Calculated properties

Within DFT-HSE06, amorphous La2O3/Sc2O3-doped SiO2 (12.7 mol% La2O3 and 8.5 mol% Sc2O3) (remark: a learned potential made the glass) is found to have a calculated energy gap including band tails of 5.821 eV.